Calculated properties

Ir5W4Nb [P4/mmm] by r2SCAN => volume 15.1 Å³ per atom
GaScZn3O6 [R3m] by r2SCAN => rms displacement along one axis at 298 K (Zn) 0.082 Å, rms displacement along one axis at 298 K (Sc) 0.070 Å, rms displacement along one axis at 298 K (Ga) 0.068 Å, rms displacement along one axis at 298 K (O) 0.077 Å
RhNaRbF6 [P312] by WC => magnetic moment 0.11 μB per atom
In4HgI2Br2 [C2/m] by r2SCAN+rVV10 => energy above hull 34 meV/atom, cohesive energy 2.44 eV/atom, density 5.88 g/cm³, formation energy with spin-orbit coupling -0.514 eV/atom
Al7Au3Ce [R-3c] by r2SCAN => states at the Fermi level 0.27 per eV per atom
Si2CN4 [Aea2], -1.2% uniaxial strain along [100] by HSE06+BSE => binding energy of the lowest direct exciton 1.462 eV, refractive index at 589 nm with excitons 1.901
Ti8GaN4 [I4/m] by r2SCAN => magnetic moment 0.00 μB per atom
CuYCaTeS2 [Cmcm] by r2SCAN => volume 24.5 Å³ per atom
C10H10Cl2N2 [C2/c] by r2SCAN+rVV10 => electron effective mass 8.40 electron masses
PtCuO4 [P21/c] by r2SCAN+U => mean Bader basin volume (Cu) 7.9 Å³, mean Bader basin volume (Pt) 11.6 Å³, mean Bader basin volume (O) 10.6 Å³
Mg5TaO6 [C2/m] by r2SCAN (remark: doubtful: a missing or small moment may come from starting with too little spin, or none) => volume 9.9 Å³ per atom
Pb3CdTe4 [Pmmm], +2% biaxial strain in the (001) plane, other dimensions held by PET-OMAD-S (machine-learned potential) (remark: without LO-TO splitting) => highest zone-center phonon 108 cm⁻¹
CoLa [Cmcm] by MACE-MPA-0 (machine-learned potential) => volume 22.9 Å³ per atom
Sn4CuRh3Sr2 [P-4m2] by r2SCAN => volume 22.3 Å³ per atom
Sc5ZrZn6 [Cmmm] by r2SCAN => states at the Fermi level 0.67 per eV per atom
Ge3C [P3m1] by GFN1-xTB (tight binding) => lowest optical phonon at the zone centre (negative if imaginary) -461.7 cm⁻¹